* CrFe3Ti4 (space group P4/mmm, tetragonal): r2SCAN meta-GGA cell volume 104.9 Å³, number of formula units Z 1
* Mo2NbO11Ta (space group R3m, rhombohedral): PBE+D3(BJ) unit cell volume (hexagonal axes) 704.0 Å³, number of formula units Z 3
* KAsS3 (space group Immm): MACE-MPA-0 (machine-learned potential) conventional cell volume 586.8 Å³, number of formula units Z 4, volume per atom 29.34 Å³
* In2Mn2NbTa3 (space group I4/mmm, tetragonal): r2SCAN meta-GGA cell volume V (32 atoms) 543.0 Å³
* Au4Ca3P4Sr (space group C2/m, monoclinic): r2SCAN meta-GGA unit cell volume 513.5 Å³, number of atoms in the cell 24
* gamma-As2Rh2Sr: TPSS unit cell volume 198.9 Å³, number of formula units Z 2
* Cs4BaSrTh2O8 (space group C2/m): r2SCAN meta-GGA unit cell volume 693.1 Å³, number of atoms in the cell 32
* HfS2Si2Zr (space group P4mm, tetragonal): GGA-PBE conventional cell volume 101.8 Å³, number of formula units Z 1
* C12H20N12Na2NiO18 (space group P-1, triclinic): r2SCAN+rVV10 volume of the conventional unit cell (Z = 1) 580.4 Å³
* C2NNb3 (space group P6_322, hexagonal): AM05 unit cell volume 131.0 Å³, number of atoms in the cell 12, volume per atom 10.92 Å³
* Cs2Te6Th3 (space group C2/m, monoclinic): r2SCAN+rVV10 cell volume V 947.3 Å³, number of atoms in the cell 22
* AuS5Y6 (space group C2/m, monoclinic): r2SCAN meta-GGA cell volume 528.2 Å³, number of formula units Z 2, volume per atom 22.01 Å³